Crystal  Symmetry  Functional  abs(C_Q) for Ti [MHz]  Highest Ti NQR frequency [MHz]
Ti4LaBa3O12  No. 123  r2SCAN+U  4.70  0.999